Calculated properties

r2SCAN meta-GGA gives monoclinic ZrTaB5 (C2/m) a crystal density of 8.34 g/cm^3, a ΔE vs. competing phases of 36 meV per atom, a cohesive energy of 7.10 eV/atom and a D(E_F) of 0.14 per eV per atom.
r2SCAN+rVV10 gives ThCl2 (P-3m1) a crystal density of 6.49 g/cm^3, a ΔE vs. competing phases of 35 meV per atom, a cohesive energy of 5.11 eV/atom and a D(E_F) of 0.43 per eV per atom.
r2SCAN meta-GGA predicts that hexagonal CaCdGe (P-62m) has a crystal density of 5.43 g/cm^3, a ΔE vs. competing phases of -62 meV per atom, a cohesive energy of 2.92 eV/atom and a D(E_F) of 0.04 per eV per atom.
r2SCAN meta-GGA gives hexagonal LiAg3Bi2O6 (P6322) a crystal density of 7.50 g/cm^3, a ΔE vs. competing phases of 18 meV per atom and a cohesive energy of 3.53 eV/atom.
r2SCAN meta-GGA predicts that orthorhombic ScW3B4 (Pmm2) has a crystal density of 12.33 g/cm^3, a cohesive energy of 7.10 eV/atom and a D(E_F) of 0.21 per eV per atom.
HSEsol predicts that orthorhombic KAgBr3 (Pnma) has a crystal density of 4.30 g/cm^3 and a ΔE vs. competing phases of 23 meV per atom.
r2SCAN+rVV10 gives cubic Sr2CoNbO6 (Fm-3m) a crystal density of 6.06 g/cm^3, a ΔE vs. competing phases of -30 meV per atom and a cohesive energy of 6.11 eV/atom.
When TiGe (orthorhombic, Pmm2) is measured, the density is 5.86 g/cm³. r2SCAN meta-GGA gives orthorhombic TiGe (Cmcm) a crystal density of 6.26 g/cm^3, a ΔE vs. competing phases of 39 meV per atom, a cohesive energy of 4.90 eV/atom and a D(E_F) of 0.45 per eV per atom.
r2SCAN meta-GGA gives Gd2CO (I41/amd) a crystal density of 8.93 g/cm^3, a ΔE vs. competing phases of -19 meV per atom, a cohesive energy of 6.44 eV/atom and a D(E_F) of 0.08 per eV per atom.
r2SCAN meta-GGA predicts that rhombohedral KCa9 (R-3m) has a crystal density of 1.47 g/cm^3 and a cohesive energy of 1.94 eV/atom.
r2SCAN meta-GGA predicts that tetragonal ScCo2Si2 (P4/nmm) has a crystal density of 5.44 g/cm^3, a ΔE vs. competing phases of 75 meV per atom, a cohesive energy of 5.21 eV/atom and a D(E_F) of 0.69 per eV per atom.
r2SCAN meta-GGA predicts that hexagonal RbPtTe (P63/mmc) has a crystal density of 7.07 g/cm^3, a ΔE vs. competing phases of 140 meV per atom, a cohesive energy of 3.56 eV/atom and a D(E_F) of 0.68 per eV per atom.
r2SCAN meta-GGA predicts that tetragonal BaReOsP2 (I-4m2) has a crystal density of 9.41 g/cm^3, a ΔE vs. competing phases of 36 meV per atom, a cohesive energy of 5.60 eV/atom and a D(E_F) of 0.48 per eV per atom.
r2SCAN meta-GGA gives CeRh3B (Pm-3m) a crystal density of 10.24 g/cm^3, a ΔE vs. competing phases of -1 meV per atom, a cohesive energy of 6.09 eV/atom and a D(E_F) of 0.81 per eV per atom.
r2SCAN meta-GGA predicts that orthorhombic SrMnAs2 (Imm2) has a crystal density of 5.19 g/cm^3, a ΔE vs. competing phases of -11 meV per atom, a cohesive energy of 3.63 eV/atom and a D(E_F) of 0.04 per eV per atom.
vdW-DF-cx predicts that trigonal LuIrOSe2 (P-3m1) has a crystal density of 9.98 g/cm^3 and a ΔE vs. competing phases of 145 meV per atom.
When KBiGeS4 (monoclinic) is measured, the density is 4.045 g/cm³ (calculated from X-ray cell). r2SCAN+rVV10 predicts that KBiGeS4 (P21/c) has a crystal density of 4.12 g/cm^3, a ΔE vs. competing phases of -12 meV per atom and a cohesive energy of 3.59 eV/atom.
r2SCAN+U predicts that NaMnGa2O5 (P-1) has a crystal density of 4.34 g/cm^3 and a ΔE vs. competing phases of 35 meV per atom.
r2SCAN+U gives Li5V3O8 (P2/m) a crystal density of 3.82 g/cm^3 and a ΔE vs. competing phases of 31 meV per atom.
r2SCAN+rVV10 predicts that B2 NiGa has a crystal density of 9.04 g/cm^3, a ΔE vs. competing phases of 31 meV per atom, a cohesive energy of 4.35 eV/atom and a D(E_F) of 0.40 per eV per atom.
r2SCAN meta-GGA predicts that tetragonal LuPt3B (P4mm) has a crystal density of 16.52 g/cm^3, a ΔE vs. competing phases of -55 meV per atom, a cohesive energy of 6.46 eV/atom and a D(E_F) of 0.17 per eV per atom.
GGA-PBEsol predicts that rhombohedral Ti3N2H (R3m) has a crystal density of 5.09 g/cm^3 and a D(E_F) of 0.40 per eV per atom.
r2SCAN meta-GGA gives orthorhombic Ca2MnZnSb2F2 (Pccm) a crystal density of 5.02 g/cm^3, a ΔE vs. competing phases of 23 meV per atom and a cohesive energy of 3.91 eV/atom.
Experimentally, Li2Si2O5 (Ccc2) has a density of 2.454 g/cm³ (orthorhombic). r2SCAN meta-GGA predicts that orthorhombic Li2Si2O5 (Ccc2) has a crystal density of 2.45 g/cm^3, a ΔE vs. competing phases of -2 meV per atom and a cohesive energy of 5.80 eV/atom.
In experiments on LiTaO3 (3m, R3c), the density is 7.45 g/cm³ (single crystal). r2SCAN meta-GGA predicts that orthorhombic LiTaO3 (Pnma) has a crystal density of 7.73 g/cm^3, a ΔE vs. competing phases of 111 meV per atom and a cohesive energy of 6.45 eV/atom.
r2SCAN meta-GGA predicts that monoclinic EuWO4Cl (C2/m) has a crystal density of 5.61 g/cm^3 and a cohesive energy of 5.85 eV/atom.
r2SCAN+rVV10 gives rhombohedral NiSc7I12 (R-3) a crystal density of 4.91 g/cm^3, a ΔE vs. competing phases of -12 meV per atom and a cohesive energy of 3.86 eV/atom.
r2SCAN meta-GGA gives L21 Ni2MnIn a crystal density of 8.71 g/cm^3, a ΔE vs. competing phases of 49 meV per atom, a cohesive energy of 3.94 eV/atom and a D(E_F) of 0.83 per eV per atom.
When Cu2GeS3 (β, cubic, F-43m) is measured, the density is 4.45 g/cm³ (experimental). r2SCAN meta-GGA predicts that Cu2GeS3 (P31) has a crystal density of 4.48 g/cm^3, a ΔE vs. competing phases of 12 meV per atom and a cohesive energy of 3.83 eV/atom.
Experiment gives C3N4 (cubic (c-C3N4), primitive) a density of 2.62 g/cm³ (X-ray density, recovered to ambient, X-ray diffraction). GGA-PBE predicts that tetragonal C3N4 (I-42m) has a crystal density of 3.64 g/cm^3, a ΔE vs. competing phases of 630 meV per atom and a cohesive energy of 5.76 eV/atom.
r2SCAN meta-GGA predicts that tetragonal W3OsAl2Si6 (P4/mmm) has a crystal density of 9.86 g/cm^3, a ΔE vs. competing phases of 25 meV per atom, a cohesive energy of 5.97 eV/atom and a D(E_F) of 0.10 per eV per atom.
r2SCAN meta-GGA predicts that hexagonal Ta2CP (P63/mmc) has a crystal density of 12.47 g/cm^3, a cohesive energy of 7.56 eV/atom and a D(E_F) of 0.29 per eV per atom.